Crystal	Symmetry	Functional	Remark	Total spin moment per formula unit [μB]
FeSi-type chromium monosilicide	-	B3LYP	-	0.51
Ca3Cu6Ga5	Immm	r2SCAN meta-GGA	-	0.00
Cd3 Li1 Rb1 S4	Cm, No. 8	r2SCAN meta-GGA	-	0.00
Cr1 N2 Ti1	R-3m, No. 166	r²SCAN+rVV10	-	2.03
LiHCO3 (lithium hydrogen carbonate)	P21/c, No. 14	r²SCAN+rVV10	-	0.00
Bi1 Li1 S2	P4/nmm, No. 129	r²SCAN+rVV10	-	0.00
Ba1 Ge2 H1	P4/nmm, No. 129	r²SCAN+rVV10	-	0.00
Cu2 O2 Zn1	I4/mmm, No. 139	r2SCAN meta-GGA	-	0.00
GdGeO	C2/m	HSE06 hybrid DFT	-	0.00
Br2 Cl4 Mo1 Rb2	I4/mmm, No. 139	DFT-LDA	another spin order may be lower	2.00
K1 S6 Ta3	P-62m, No. 189	GGA-PBEsol	-	0.00
Sr2ZrFeO6	Fm-3m	DFT-LDA	other calculations of this phase find no net moment	2.0
AgMgUS4	Imma	r2SCAN meta-GGA	-	0.00
FeCoPtNi	Pmmm	GGA-PBEsol	-	5.54
Nb2N3	P42/nmc	r2SCAN meta-GGA	-	0.00
AgSbSe2 (silver antimony diselenide)	R-3m, No. 166	r2SCAN meta-GGA	-	0.00